Calculated properties

Crystal	Symmetry	Method	Result
cubic Au2HfMg	Fm-3m	DFT-r2SCAN	volume of the conventional unit cell (16 atoms) 294.1 Å³
trigonal Bi2SbSe3	P-3m1	r²SCAN+rVV10	unit cell volume (Z = 2) 354.7 Å³; volume per atom 29.56 Å³
monoclinic Zr5HfC3O2	Cm	MACE-MPA-0 (machine-learned potential)	unit cell volume (Z = 2) 303.5 Å³
trigonal TiAlKO4	P31c	DFT-HSE06	unit-cell volume 233.1 Å³; number of formula units Z 2
Ti3N4	P63/m	DFT-r2SCAN	cell volume V 166.2 Å³; number of atoms in the cell 14
LiLaPtAs2	P4/nmm	DFT-r2SCAN	unit-cell volume (Z = 2) 204.2 Å³
rhombohedral Pb3MgSe3Te	R3m	DFT-HSE06	conventional cell volume (hexagonal axes, Z = 3) 770.8 Å³; volume per atom 32.11 Å³
orthorhombic AgPd3	Cmmm	DFT-PBEsol	unit cell volume (Z = 2) 120.0 Å³
CaAuSb	P63/mmc	DFT-r2SCAN	cell volume (Z = 2) 153.9 Å³
tetragonal NiScMg	I4mm	DFT-r2SCAN	unit-cell volume (6 atoms) 107.4 Å³
NaGaGeAs2	R3m	r²SCAN+rVV10	unit cell volume (hexagonal axes, 15 atoms) 342.1 Å³
rhombohedral Sn2Te3	R-3m	r²SCAN+rVV10	volume of the conventional unit cell (hexagonal axes, 15 atoms) 476.2 Å³